Formula & Space group & System & Functional & Result \\
\hline
In3Al3N2Sb4 & P3m1 & - & r2SCAN+SOC & calculated band gap 0.00 eV \\
AgCdGaTe$_3$ & #21 & - & r2SCAN+rVV10 & incompressibility 47 GPa \\
C$_4$H$_7$LiO$_6$ & #14 & - & r2SCAN+rVV10 shifted to the HSE06 gap & threshold energy for direct absorption of 1 per micrometer 4.61 eV; calculated offset of the absorption onset above the band gap 0.10 eV; threshold energy for direct absorption of 10 per micrometer 4.74 eV; direct-transition absorption coefficient α(589 nm) 0.00 per μm; ideal PCE at 0.5 μm absorber thickness (direct transitions only) 0.0 % \\
Rb3Nb2AsSe11 & Cc & on the r2SCAN+rVV10 structure & B3LYP & calculated direct gap E$_g$^dir 2.43 eV \\